formula	symmetry	theory	absorption of a small sphere in water (400 to 700 nm) [μm²/μm³]	absorption of a small sphere in water (700 to 1350 nm) [μm²/μm³]
Hf-Tc-Ir compound Hf₂TcIr	Fm3̄m, #225	r2SCAN meta-GGA	9.3	3.9